{"formula": "MgB2C2", "sg": "Pnnm", "case": "at 300 K", "xc": "r2SCAN", "lattice thermal conductivity (a) [W/(m K)]": 53, "lattice thermal conductivity (b) [W/(m K)]": 12, "lattice thermal conductivity (c) [W/(m K)]": 82}
{"formula": "FeVF6", "sg": "R-3", "case": "at 600 K", "xc": "r2SCAN+U", "lattice thermal conductivity [W/(m K)]": 3.8, "isotopically pure lattice thermal conductivity [W/(m K)]": 3.8, "lattice thermal conductivity in 100 nm grains [W/(m K)]": 3.4, "lattice thermal diffusivity [mm²/s]": 1.2, "isochoric heat capacity [MJ/(m³ K)]": 3.14, "heat capacity weighted anharmonic linewidth percent of frequency": 5.8}
{"formula": "ZnAuF6", "sg": "P21/c", "case": "at 300 K", "xc": "r2SCAN", "lattice thermal conductivity (a) [W/(m K)]": 3.5, "lattice thermal conductivity (b) [W/(m K)]": 4.0, "lattice thermal conductivity (c) [W/(m K)]": 3.4}
{"formula": "AgCu2TaS4", "sg": "P-42m", "case": "at 300 K", "xc": "r2SCAN", "lattice thermal conductivity [W/(m K)]": 3.3, "isotopically pure lattice thermal conductivity [W/(m K)]": 3.3, "lattice thermal conductivity in 100 nm grains [W/(m K)]": 1.7, "lattice thermal diffusivity [mm²/s]": 2.0, "isochoric heat capacity [MJ/(m³ K)]": 1.64, "heat capacity weighted anharmonic linewidth percent of frequency": 3.1}
{"formula": "BaCaZnAs2", "sg": "Cmc21", "case": "at 600 K", "xc": "r2SCAN+rVV10", "lattice thermal conductivity (a) [W/(m K)]": 1.6, "lattice thermal conductivity (b) [W/(m K)]": 0.96, "lattice thermal conductivity (c) [W/(m K)]": 1.1}
{"formula": "InAlVF6", "sg": "P312", "case": "at 300 K", "xc": "r2SCAN+U", "lattice thermal conductivity (a) [W/(m K)]": 1.7, "lattice thermal conductivity (b) [W/(m K)]": 1.7, "lattice thermal conductivity (c) [W/(m K)]": 0.53}
{"formula": "Ti3O3N2", "sg": "Cmcm", "case": "at 600 K", "xc": "r2SCAN", "lattice thermal conductivity [W/(m K)]": 5.0, "isotopically pure lattice thermal conductivity [W/(m K)]": 5.0, "lattice thermal conductivity in 100 nm grains [W/(m K)]": 3.9, "lattice thermal diffusivity [mm²/s]": 1.5, "isochoric heat capacity [MJ/(m³ K)]": 3.30, "heat capacity weighted anharmonic linewidth percent of frequency": 6.6}
{"formula": "Ba2MgAs2", "sg": "Cmc21", "case": "at 600 K", "xc": "r2SCAN+rVV10", "lattice thermal conductivity (a) [W/(m K)]": 1.4, "lattice thermal conductivity (b) [W/(m K)]": 0.75, "lattice thermal conductivity (c) [W/(m K)]": 1.0}